* Pd3InSn2Sb6 (space group R-3): r2SCAN+rVV10 (remark: doubtful: it includes the strain energy of another functional's geometry) formation energy -0.22 eV/atom
* ZrMn4Al (space group F-43m): r²SCAN quadrupole coupling size (Mn) 29.7 MHz, highest NQR line (Mn) 8.16 MHz, field gradient Vzz (Al) -0.37 ×10²¹ V/m², field gradient's asymmetry (Al) 0.00, quadrupole coupling size (Al) 1.31 MHz, highest NQR line (Al) 0.393 MHz
* Sr3Fe2SnO9 (space group P-3m1): r2SCAN+U net magnetic moment 0.53 μB/atom
* trigonal K2Ga2Sb2O7 (space group P-3m1, no. 164): r²SCAN electron density of states mass 1.3 m_e, effective density of conduction states at 300 K 3.6e+19 per cm³, distance to the next conduction band 1.11 eV, hole mass 2.7 m_e, hole density of states mass 4.0 m_e, effective density of valence states at 300 K 2e+20 per cm³
* tetragonal CaAgSeF (space group P4/nmm, no. 129): r²SCAN shear modulus 31.0 GPa, Young's modulus 80.5 GPa, Poisson ratio 0.30, density 5.56 g/cm³, hydrostatic bulk modulus 65.9 GPa, universal anisotropy index 0.11
* WMo2Ru5 (space group Fmm2): r²SCAN reflectance (450 nm) 65 %, reflectance (550 nm) 64 %, reflectance (633 nm) 63 %, reflectance (650 nm) 63 %
* tetragonal Mo4IrRhCo2 (space group P4/mmm, no. 123): mBEEF volume 13.4 Å³/atom
* chalcopyrite CuAlS2, +2% axial strain in the [001] direction: r2SCAN+D3(BJ) theoretical band gap 2.37 eV; vs experimental value: unstrained CuAlS2 (chalcopyrite, I-42d): band gap = 3.49 eV
* tetragonal CaFeAuP (space group P4/nmm, no. 129): r²SCAN net magnetic moment 0.00 μB/atom
* cubic TbPtAs (space group F-43m, no. 216): BEEF-vdW net magnetic moment 1.97 μB/atom
* rhombohedral Sc3NbCo8 (space group R3m, no. 160): r²SCAN resistivity times mean free path along worst axis 17.7 ×10⁻¹⁶ Ω m², spin polarisation of current 10 %
* tetragonal Rb2CaFeF6 (space group I4/mmm, no. 139): r2SCAN+U electron mass (in the ab plane) 2.2 m_e, electron mass (along c) 2.0 m_e